DFT results

tetragonal Ag$_{3}$CuS$_{2}$ (space group I4$_{1}$/amd, no. 141) was studied in r2SCAN meta-GGA, where its distance to the next valence band equals 0.29 eV.
Within r2SCAN meta-GGA, trigonal Rb$_{3}$Na$_{2}$CuF$_{9}$ (space group P$\bar{3}$m1, no. 164) is found to have a states at the Fermi level of 0.73 per eV per atom.
Within r2SCAN meta-GGA, the tetragonal Zr$_{4}$MnCu (100) surface (space group P4/mcc, no. 124) is found to have a work function of 3.6 eV.
trigonal Na$_{2}$PtC$_{6}$N$_{6}$ (space group P$\bar{3}$1m, no. 162) ((0001)-plane biaxial strain: +1.5%, cell clamped out of plane) was studied in r2SCAN meta-GGA, where its electron effective mass equals 3.55 electron masses.
In experiments on Au (Fm-3m), the longitudinal speed of sound is 3.24 km/s (approximate), the transverse speed of sound is 1200 m/s (293 K, hard-drawn) and the Debye temperature is 164 K (calorimetric, from T-cubed law below 20 K). Within PET-OMAD-S (machine-learned potential), Au is found to have a longitudinal speed of sound in a polycrystal of 3.089 km/s, a transverse speed of sound in a polycrystal of 0.954 km/s and an elastic Debye temperature of 126.0 K.
orthorhombic SrMn$_{3}$HfN$_{5}$ (space group Cmcm, no. 63) was studied in r2SCAN meta-GGA, where its formation energy equals -1.0 eV per atom.
monoclinic C$_{10}$H$_{8}$Br$_{2}$N$_{2}$Pb (space group C2/c, no. 15) was studied in r2SCAN+rVV10, where its distance to the next valence band equals 0.07 eV.
Within r2SCAN meta-GGA, bixbyite In2O3 (space group Ia-3) (+1.2% biaxial strain in the (001) plane) is found to have a static dielectric constant of 11.